crystal; symmetry; case; method; remark; result
SrSm2S2F4(001); I4/mmm; -; band alignment in G0W0 (on r2SCAN's bands); "about 1.6 eV less on a face of like energy; 4f levels left out"; "surface quasiparticle ionisation energy (IE) from G_0W_0 7.79 eV; surface electron affinity χ at the G_0W_0 level 4.32 eV; G0W0 driving force for oxygen evolution at pH 7 2.54 eV"
KMgAs; P4/nmm; (001) surface; band alignment in G0W0 (on r2SCAN's bands); -; "surface quasiparticle ionisation energy (IE) from G_0W_0 3.00 eV; EA (G0W0, most stable surface) 0.55 eV"